Computed values

Calculations on MoBiO₄F in P2₁/c with r²SCAN yield a volume of 15 Å³ per atom.